Crystal, Space group, Functional, Result
AlCd2AgO4, "I-42m, tetragonal", DFT-r2SCAN, volume of the unit cell (Z = 2) 229.1 Å³
Ta2ZrNbSi2, "I4mm, tetragonal", TM, unit cell volume (Z = 2) 206.6 Å³
Sr2AuBi, Fm-3m, SOGGA, unit cell volume (16 atoms) 479.8 Å³; volume per atom 29.99 Å³
ordered BaSe0.25Te0.75, "Cmmm, orthorhombic", DFT-PBEsol, cell volume (16 atoms) 641.7 Å³